LDA (VWN) run on ZrAg2 (I4/mmm) finished: density of states N(E) averaged over approximately EF ± 0.2 eV = 0.572 states/eV per atom, avg. Fermi velocity vF = 2.493 10⁵ m/s